Computed values

Compound & Symmetry & Method & Remark & Result \\
\hline
B2 CuZr & - & MEAM (force field) & - & cell volume V 34.60 Å³; number of formula units Z 1 \\
FeOs$_2$Be$_3$ & P6$_3$/mmc & r2SCAN meta-GGA & - & cell volume V 121.7 Å³; number of atoms in the cell 12; volume per atom 10.14 Å³ \\
TaVGe$_2$ & R$\bar{3}$m & PET-OMat-S (machine-learned potential) & not the ground state & cell volume V (hexagonal axes) 204.4 Å³; number of atoms in the cell 12 \\
LiSrIrH$_6$ & F$\bar{4}$3m & SevenNet-l3i5 (machine-learned potential) & - & cell volume V (36 atoms) 394.9 Å³ \\
La$_2$Ti$_2$O$_7$ (lanthanum dititanate) & P2$_1$ & PBE+D3 & - & cell volume V 558.4 Å³; number of atoms in the cell 44 \\
TiW$_3$Co$_8$ & P$\bar{4}$m2 & DFT (PBEsol) & - & cell volume V 139.6 Å³; number of formula units Z 1 \\
Sc4InAl2N7 & R3m & r2SCAN meta-GGA & - & cell volume V (hexagonal axes, 42 atoms) 448.2 Å³ \\
ZrAu$_2$ & I4/mmm & DFT-LDA & - & cell volume V 106.8 Å³; number of atoms in the cell 6; volume per atom 17.81 Å³ \\
KCuHgHfO4 & P2/m & HSE06 hybrid DFT & - & cell volume V (8 atoms) 134.0 Å³ \\
Fe$_2$Pd$_3$Ni$_7$ & Cmmm & DFT (PBEsol) & - & cell volume V 281.4 Å³; number of atoms in the cell 24 \\
V$_2$ZrTiN$_4$ & Pmm2 & PET-OMat-S (machine-learned potential) & - & cell volume V 79.67 Å³; number of atoms in the cell 8; volume per atom 9.959 Å³ \\
La₃Y₂LuSb₃Bi₃ & Cm & r2SCAN meta-GGA & - & cell volume V 793.0 Å³; number of atoms in the cell 24; volume per atom 33.04 Å³ \\
BiSbS & P3m1 & r2SCAN meta-GGA & - & cell volume V (9 atoms) 268.7 Å³ \\
AlIn$_2$GaP$_4$ & P$\bar{4}$2m & DFT (PBE) & - & cell volume V (8 atoms) 188.1 Å³; volume per atom 23.51 Å³ \\
CuSn$_2$Te$_3$ & Immm & PET-OMat-S (machine-learned potential) & - & cell volume V (Z = 2) 336.7 Å³ \\
CaLaPdCu & Pm & r2SCAN meta-GGA & - & cell volume V (4 atoms) 98.05 Å³ \\
Nb$_2$S$_3$Te & P$\bar{3}$m1 & PBE+D3(BJ) & - & cell volume V 243.4 Å³; number of formula units Z 2 \\
CsLiCdSe$_2$ & I$\bar{4}$m2 & r2SCAN+rVV10 & - & cell volume V 280.1 Å³; number of atoms in the cell 10; volume per atom 28.01 Å³ \\
Sr$_2$ZnCd$_3$Ga$_2$Si$_2$ & C2 & HISS & - & cell volume V 440.5 Å³; number of formula units Z 2 \\
NbOBr2Cl & P-421m & r2SCAN+rVV10 & - & cell volume V 504.2 Å³; number of formula units Z 4 \\
NiOsAl$_4$B$_4$ & P4/m & r2SCAN meta-GGA & - & cell volume V (Z = 1) 100.7 Å³ \\
BiTi$_{11}$N$_{11}$ & P4/nmm & r2SCAN meta-GGA & - & cell volume V (Z = 2) 488.5 Å³ \\
Cu$_2$AlSe$_3$ & Cc & r2SCAN meta-GGA & - & cell volume V (Z = 4) 509.3 Å³ \\
NbNi2CoAl2 & Pmma & r2SCAN+rVV10 & - & cell volume V 148.0 Å³; number of formula units Z 2; volume per atom 12.33 Å³ \\
Ag$_2$HfBr$_6$ & P$\bar{3}$1m & PET-OMAD-S+D3(BJ) (machine-learned potential) & - & cell volume V 235.4 Å³; number of formula units Z 1 \\
Ti$_4$PAsBi$_2$ & P2/m & HSE06 hybrid DFT & - & cell volume V 154.0 Å³; number of atoms in the cell 8 \\
BeHgCdSe$_3$ & Imm2 & r2SCAN meta-GGA & - & cell volume V (12 atoms) 296.2 Å³; volume per atom 24.68 Å³ \\
PtCu$_3$Al$_8$ & Pm$\bar{3}$m & r2SCAN meta-GGA & - & cell volume V 193.3 Å³; number of formula units Z 1 \\
NaYSe$_2$ & R$\bar{3}$m & DFT (PBEsol) & - & cell volume V (hexagonal axes, 12 atoms) 299.1 Å³ \\
Pb$_2$SbVO$_6$ & Amm2 & DFT (PBEsol) & doubtful: the run may have ended in a false, metastable or unconverged electronic or spin state & cell volume V (Z = 2) 257.1 Å³ \\
AgBiSeTe & R3m & CHGNet 0.3.0 (machine-learned potential) & - & cell volume V (hexagonal axes) 387.8 Å³; number of formula units Z 3; volume per atom 32.32 Å³ \\
ZnTeO$_4$ & P4/m & r2SCAN meta-GGA & - & cell volume V (Z = 4) 336.0 Å³ \\